Simulation summary

formula & space group & functional & cell volume V [Å³] & number of atoms in the cell \\
\hline
NbAg & Cmmm & optB88-vdW & 70.40 & 4 \\